Calculated properties

compound	space group	functional	distance to the convex hull [meV per atom]	cohesive energy per atom [eV/atom]	density [g/cm³]
KCd(NO2)3	R3	r²SCAN	112	3.73	3.20